Simulation summary

KSrPuCl6 (space group P-31c, No. 163)
functional: r²SCAN+U
energy above the convex hull: 43 meV/atom
calculated density: 3.16 g/cm3

MgCuP (space group Pnma)
functional: DFT (r2SCAN)
energy above the convex hull: 0.0 meV/atom
cohesive energy (E_coh): 3.51 eV/atom
calculated density: 4.48 g/cm3

NaInBr3 (space group R3, No. 146)
functional: r²SCAN+rVV10
energy above the convex hull: 40 meV/atom
cohesive energy (E_coh): 2.88 eV/atom
calculated density: 4.02 g/cm3

AgIrBr4 (space group C2/m, No. 12)
functional: r²SCAN+rVV10
energy above the convex hull: 37 meV/atom
cohesive energy (E_coh): 3.15 eV/atom
calculated density: 6.75 g/cm3
formation enthalpy with spin-orbit coupling: -0.364 eV/atom

TlBiCdSe3 (space group P21/m, No. 11)
functional: r²SCAN+rVV10
energy above the convex hull: 55 meV/atom
cohesive energy (E_coh): 2.91 eV/atom
calculated density: 7.12 g/cm3
formation enthalpy with spin-orbit coupling: -0.453 eV/atom

gamma-potassium carbonate
functional: DFT (r2SCAN)
energy above the convex hull: 0.0 meV/atom
cohesive energy (E_coh): 4.89 eV/atom
calculated density: 2.47 g/cm3
observed: density 2.42 g/cm³ (293 to 298 K)

ilmenite-type lithium metaarsenate
functional: DFT (r2SCAN)
energy above the convex hull: 0.0 meV/atom
cohesive energy (E_coh): 4.31 eV/atom
calculated density: 4.54 g/cm3
observed: LiAsO3 (C2/c): density 3.66 g/cm³ (single crystal, pycnometry)

Na2HfTeO6 (space group R-3, No. 148)
functional: DFT (r2SCAN)
energy above the convex hull: 0.0 meV/atom
cohesive energy (E_coh): 5.05 eV/atom
calculated density: 6.27 g/cm3
formation enthalpy with spin-orbit coupling: -2.256 eV/atom

C32H30S2 (space group P-1, No. 2)
functional: r²SCAN+rVV10
energy above the convex hull: 144 meV/atom
cohesive energy (E_coh): 5.05 eV/atom
calculated density: 1.29 g/cm3

LiInPaBr6 (space group P-31c, No. 163)
functional: r²SCAN+rVV10
energy above the convex hull: 24 meV/atom
cohesive energy (E_coh): 3.70 eV/atom
calculated density: 4.53 g/cm3
formation enthalpy with spin-orbit coupling: -1.472 eV/atom

RaHf(AsO4)2 (space group C2/m, No. 12)
functional: DFT (r2SCAN)
energy above the convex hull: 0.0 meV/atom
cohesive energy (E_coh): 5.43 eV/atom
calculated density: 5.74 g/cm3
formation enthalpy with spin-orbit coupling: -2.400 eV/atom

AgC3O5N5 (space group P21/c, No. 14)
functional: DFT (r2SCAN)
energy above the convex hull: 906 meV/atom
cohesive energy (E_coh): 4.39 eV/atom
calculated density: 2.73 g/cm3